BaSO3 (space group P21/m) by DFT-PBE => calculated density 4.25 g/cc, energy relative to the most stable decomposition products 52 meV per atom, cohesive energy 5.03 eV/atom; vs expt.: density 4.44 g/cm³ (monoclinic, 298 K)
HfPtSi (space group F-43m) by SevenNet-l3i5 (machine-learned potential) => wavenumber of the lowest-lying optical phonon at the Brillouin zone centre (negative if imaginary) 174.0 1/cm
Cs2MgHfO4 (space group I-4) by DFT-r2SCAN => calculated density 5.45 g/cc, energy relative to the most stable decomposition products 66 meV per atom, cohesive energy 5.30 eV/atom
PtHg (space group P4/mmm) by DFT-PBEsol => product λ⟨ω²⟩ of EPC constant and mean square phonon frequency 15 meV², Allen–Dynes logarithmic average frequency 8.5 meV
LiAg2Si (space group Fm-3m) by DFT-PBEsol => calculated energy gap 0.00 eV
zinc-blende GaAs by r2SCAN+D3(BJ) => calculated energy gap 1.08 eV; vs expt.: band gap 1.43 eV (sphalerite, at Γ)
RbCuPdTe5 (space group P21/m), temperature: 300, bands: hse06, carriers: electrons, doping: 19 by AMSET (r2SCAN's bands fitted to HSE06's, with spin-orbit coupling) => Seebeck coefficient calculated with AMSET at 300 K and an electron concentration of 10¹⁹ cm⁻³ -312 uV/K, maximum n-type power factor at 300 K (AMSET) 12.2 μW/(cm K²), peak n-type ZT at 300 K with an assumed lattice thermal conductivity 0.31
CdCSe3 (space group R-3c) by DFT-PBEsol => wavenumber of the lowest-lying optical phonon at the Brillouin zone centre (negative if imaginary) -54.35 1/cm
Co5S4Br2 (space group P-3m1) by r2SCAN+rVV10 => calculated density 4.74 g/cc, energy relative to the most stable decomposition products 134 meV per atom, cohesive energy 4.05 eV/atom, Fermi-level density of states 0.64 per eV per atom
InAl2PAs2 (space group I-4m2) by PET-OMAD-S (machine-learned potential) => elastic stiffness c44 41.09 GPa, ν (Hill average) 0.297, estimated Vickers hardness (empirical correlation) 4.766 GPa, polycrystalline longitudinal sound velocity 5.171 km s⁻¹, transverse elastic wave velocity in the polycrystal 2.776 km s⁻¹, Debye temperature derived from elastic moduli 321.6 K
KCaCo4As4 (space group P4/mmm) by DFT-r2SCAN => atomic volume 17.9 Å³ per atom
PtGeS (space group Pmn21), temperature: 300 by Boltzmann equation in PET-OMAD (on a structure that the potential relaxed and DFT didn't) => isotropic average of the lattice thermal conductivity κl at 300 K from MLP-based BTE calculations 31.90 W/(m·K), MLIP-BTE lattice thermal conductivity κL in the best-conducting direction at 300 K 37.60 W/(m·K), lowest principal lattice thermal conductivity (LTC) at 300 K from a phonon BTE calculation with a machine learning potential (MLP) 24.3 W/(m·K), max-to-min anisotropy ratio of the phonon thermal conductivity at 300 K from BTE calculations with a machine-learned force field 1.55, average lattice thermal conductivity without isotope scattering at 300 K from the Boltzmann transport equation with a machine-learned interatomic potential 33.20 W/(m·K), mode-averaged relative phonon linewidth ⟨Γ/ω⟩ (MLFF + BTE, 300 K) 0.3 %